Calculated properties

crystal  symmetry  system  functional  remark  result
Ta2Nb10RhAu3  Pmmm  -  DFT (r2SCAN)  -  Fermi-level DOS projected onto Ta 5d orbitals (per eV per Ta atom) 0.97; Fermi-level DOS projected onto Nb 4d orbitals (per eV per Nb atom) 1.61; Fermi-level DOS projected onto Rh 4d orbitals (per eV per Rh atom) 0.53; Fermi-level DOS projected onto Au 5d orbitals (per eV per Au atom) 0.33
GaGe8As  R3m  temperature: 300  hybrid DFT (HSE06)  -  phonon thermal conductivity in the direction of highest conductivity at 300 K from HSE06 Boltzmann transport calculations 46.10 W/(m·K); isotopically pure mean κL at 300 K (HSE06, BTE) 47.31 W/(m·K); 4ph share of the total scattering rate of heat-carrying phonons at 300 K (HSE06 phonon BTE) 8.2 %; HSE06 BTE mean free path Λ50 at 50% thermal conductivity accumulation at 300 K 239.9 nm; lattice thermal conductivity κa at 300 K (Boltzmann transport, HSE06 hybrid functional) 46.10 W/(m·K); lattice thermal conductivity along the b axis at 300 K from the Boltzmann transport equation with HSE06 46.10 W/(m·K)
double perovskite calcium magnesium tungstate  -  p-type carriers  r2SCAN + SOC  The holes are so heavy that they may hop rather than move in bands, which the calculation assumes  (S²σ/τ)_max at T = 300 K 8.5 ×10¹⁰ W/(m K² s); (S²σ/τ)_max at T = 600 K 11 ×10¹⁰ W/(m K² s); (S²σ/τ)_max at T = 900 K 13 ×10¹⁰ W/(m K² s)
BaLa2In6  P6/mmm  -  DFT (r2SCAN)  -  shear modulus of elasticity 29.1 GPa; Young's modulus E 72.1 GPa; negative ratio of transverse to axial strain 0.24; crystallographic density Dx 6.84 g/cc; hydrostatic bulk modulus 42.0 GPa; universal anisotropy 1.8
La2Nb2O7  C2/m  on the lattice of La2Ti2O7  hybrid DFT (HSE06)  doubtful: a missing or small moment may come from starting with too little spin, or none  calculated bandgap energy 0.42 eV
CaCdSe2  R-3m  -  DFT (r2SCAN)  -  formation energy -1.47 eV atom⁻¹
Ce2TiWN6  P21/c  -  DFT (r2SCAN)  -  average Ce Bader charge 2.11 e; average Ti Bader charge 2.10 e; average W Bader charge 2.62 e; average N Bader charge -1.49 e
hydrogen bromide phase III  Cmc21  -  r2SCAN+rVV10 shifted to the HSE06 gap  -  na(589 nm) 1.59; refractive index at 589 nm for light polarized along b 1.81; refractive index nc at 589 nm 1.81